Crystal	Space group	Functional	Result
Ca2RhIr4B4	#69	DFT (r2SCAN)	unit cell volume 607.6 Å³; number of formula units Z 4
antimony sesquioxide	#43	PET-MAD-S 1.6+D3(BJ) (machine-learned potential)	unit cell volume 787.6 Å³; number of atoms in the cell 40; volume per atom 19.69 Å³
GaAl2Sb3	#44	DFT (PBEsol)	unit cell volume 349.0 Å³; number of formula units Z 2
Sr2Cu3In	Fmmm	DFT (r2SCAN)	unit cell volume 1198 Å³; number of atoms in the cell 48
SrThNb2O8	#5	DFT (r2SCAN)	unit cell volume 328.6 Å³; number of atoms in the cell 24
Mg2Zn2S3Se	P3m1	DFT (LDA)	unit cell volume 168.7 Å³; number of formula units Z 1
Ag2ZnCl4	Fd-3m	LAK	unit cell volume 1344 Å³; number of atoms in the cell 56
Ru2CuAg	#10	AM05	unit cell volume 54.58 Å³; number of formula units Z 1; volume per atom 13.64 Å³